First-principles data

orthorhombic Co2VSiGe [Cmcm, #63]
functional: DFT-PBEsol
E_form: -0.21 eV atom⁻¹

cubic LaMgCd2 [Fm-3m, #225]
functional: DFT-r2SCAN
distance between the nearest lanthanum and cadmium atoms: 3.21 angstrom
distance between the nearest magnesium and cadmium atoms: 3.21 angstrom

tetragonal Cu4HfTe4 [I-42m, #121]
functional: DFT-HSE06
clamped-ion dielectric permittivity ε(∞): 8.55
refractive index n: 2.92
birefringence Δn: 0.020
sub-bandgap reflectance: 0.241
high-frequency polarizability α_∞: 37.2 Å³ per formula unit

HfV3C3Si [R3m]
functional: DFT-r2SCAN
density ρ: 7.341 g/cc
mean nearest-neighbour distance: 2.141 angstrom
a: 3.015 angstrom
cell length c: 34.08 angstrom
mean radius of the first coordination shell around the vanadium site: 2.063 angstrom

orthorhombic ordered ScSe0.2S0.8 [Immm, #71], under uniaxial strain of -0.5% in the [100] direction
functional: DFT-r2SCAN
electronic density of states near the Fermi level (within about 0.2 eV): 0.545 states/eV per atom
elastic strain energy: 0.177 meV/atom
applied uniaxial stress (σ > 0 for tension): -0.571 GPa

ScRh3(100) with a praseodymium dihydride (111) overlayer, fit 3
functional: r2SCAN+rVV10
W_sep: 2.99 J/m^2
minimum atom–atom distance between film and substrate: 1.70 angstrom
ΔΦ (PrH2 relative to ScRh3): -1.93 eV

YAlGeO5 [Pbam]
functional: DFT-r2SCAN
11 component of the elastic stiffness tensor in Voigt notation: 286 GPa
12 component of the elastic stiffness tensor in Voigt notation: 130 GPa
13 component of the elastic stiffness tensor in Voigt notation: 117 GPa
22 component of the elastic stiffness tensor in Voigt notation: 375 GPa
23 component of the elastic stiffness tensor in Voigt notation: 126 GPa
33 component of the elastic stiffness tensor in Voigt notation: 387 GPa

Ti2Pt2GeSi [Pm]
functional: DFT-r2SCAN
m_e*: 0.66 m_e

Li2AgSb(100)/calcium sulfide (100) interface
functional: r2SCAN+rVV10 with HSE06 band edges
valence band offset E_v(Li2AgSb) − E_v(CaS): 3.26 eV
conduction band offset E_c(Li2AgSb) − E_c(CaS): 0.53 eV

MgV3Fe8 [R3m], on the lattice of MgTa3Fe8
functional: DFT-r2SCAN
remark: doubtful
electronic density of states near the Fermi level (within about 0.4 eV): 0.735 states/eV per atom
spin polarization near the Fermi level: -13.18 %
largest atomic spin magnetic moment: 2.592 μB

triclinic Ag4Ta7(PF6)F42 [P1, #1]
functional: DFT-HSE06
calculated band gap: 3.08 eV

amorphous Mn35Co31B20P14 (at.%)
functional: DFT-r2SCAN
remark: a learned potential made the glass
harmonic c_V at 500 K: 0.531 kJ/(kg K)
harmonic c_V at 600 K: 0.541 kJ/(kg K)

monoclinic Al32AsP31 [Pm, #6]
functional: an optimally tuned hybrid (PBE-based, with a spin-orbit correction)
calculated E_g,dir − E_g,fund (OT hybrid functional): 0.12 eV

cubic Cu2O [Pn-3m, #224], interstitial O (O_i), under the most favorable growth conditions for the defect
functional: r2SCAN with HSE06 band edges
remark: further charges may be stable
formation energy in the +2 charge state with the Fermi level at the valence band maximum: 2.28 eV
formation energy in the -1 charge state with the Fermi level at the valence band maximum: 2.74 eV
formation energy in the -2 charge state with the Fermi level at the valence band maximum: 4.97 eV

monoclinic Ba(BF4)2 [C2/m, #12], K dopant on a Ba site (K_Ba)
functional: r2SCAN with HSE06 band edges
remark: further charges may be stable
ZPL position for electron capture by a center of charge 0: 7.78 eV
relaxation energy for electron capture in charge state 0: 4.65 eV
mean energy of the phonons coupled to electron capture by a center of charge 0: 28 meV
lower-bound estimate of the Huang–Rhys parameter S for electron trapping in charge state 0: 164.0
classical electron capture barrier for charge state 0: 0.53 eV
emission peak energy for radiative electron capture in charge state 0: 3.13 eV

V2O3 [C2/c], (100) surface, ending in O over V, from the bulk band edges
functional: r2SCAN+U
surface ionization potential: 4.22 eV

niobium gallium carbide (0001) with a thorium(111) overlayer
functional: r2SCAN+rVV10
W_sep: 3.37 J/m^2
minimum atom–atom distance between film and substrate: 2.96 angstrom
ΔΦ (Th relative to Nb2GaC): -1.18 eV

NbCuIn2 [P4/mmm]
functional: DFT-r2SCAN
E_form: -0.02 eV atom⁻¹

orthorhombic In2O3 [Pbcn, #60], T/K = 600
functional: DFT-r2SCAN
phonon frequency below which 50% of the heat is carried: 63 cm-1
phonon frequency below which 90% of the heat is carried: 169 cm-1

Ni3AsS [Pmc21]
functional: DFT-r2SCAN
calculated band gap: 0.00 eV

trigonal Ta3SeCl7 [P3m1, #156]
functional: r2SCAN+rVV10 shifted to the HSE06 gap
calculated offset of the absorption onset above the band gap: 0.00 eV
direct optical absorption onset E_onset at 10 μm⁻¹: 1.80 eV
direct-transition absorption coefficient α(589 nm): 8.0 per μm
ideal solar cell efficiency η (thickness L = 0.5 μm, direct absorption): 27.0 %

tetragonal Mn3Rh4Si [I4/mmm, #139]
functional: DFT-r2SCAN
B_0: 194 GPa

orthorhombic Zr3BN [Cmcm, #63]
functional: DFT-r2SCAN
ħω_p (intraband, unscreened): 3.14 eV
lowest of the three principal unscreened plasma energies: 2.68 eV
energy of the lowest-lying plasmon: 17.67 eV
solar-weighted absorptance of an optically thick sample: 47 %
light transmittance τ_v of a 10 nm layer: 26 %
spectral width of the indefinite-permittivity range: 0.00 eV

Y4Bi2SbSe [P2/m]
functional: r2SCAN+rVV10
reflectivity at 450 nm: 38 %
reflectivity at 550 nm: 37 %
reflectivity at 633 nm: 37 %
reflectivity at 650 nm: 36 %

monoclinic Y6PdSe3S2 [C2/m, #12]
functional: DFT-r2SCAN
ħω_p (intraband, unscreened): 2.60 eV
lowest of the three principal unscreened plasma energies: 1.97 eV
energy of the lowest-lying plasmon: 16.56 eV
localized surface plasmon resonance quality factor −ε_1/ε_2 at 633 nm: 0.71
solar-weighted absorptance of an optically thick sample: 47 %
light transmittance τ_v of a 10 nm layer: 61 %

P-3m1 ZrSe2(0001) on Pnnm OsSb2(010)
functional: r2SCAN+rVV10
W_sep: 0.247 J/m^2
minimum atom–atom distance between film and substrate: 2.71 angstrom
interface dipole Δ: 0.730 eV

rhombohedral Tl3Sc3TiSe8 [R-3m, #166]
functional: r2SCAN+rVV10
number of 4p electrons per selenium atom in filled states: 4.7
occupied Se 4p band centre relative to the VBM: -2.98 eV

orthorhombic Al3SbTe2 [Immm, #71]
functional: PET-OMAD-S (machine-learned potential)
remark: without LO-TO splitting
highest optical phonon frequency at Γ: 222 cm-1

Hf3NbC2As2 [P3m1]
functional: DFT-r2SCAN
ρλ product along the least favorable axis: 26.2 ×10⁻¹⁶ Ω m²

monoclinic SnGe11 [C2, #5]
functional: DFT-HSE06
calculated largest energy gap near the Fermi level: 0.635 eV
calculated E_LUMO − E_HOMO: 0.635 eV

trigonal NaLiMoCl6 [P-31c, #163]
functional: r2SCAN+U
E_form: -1.52 eV atom⁻¹

TlYZnSe3 [Cmcm]
functional: r2SCAN+rVV10
Zn quadrupolar coupling constant C_Q (absolute value): 10.2 MHz
highest ν_NQR(Zn): 3.03 MHz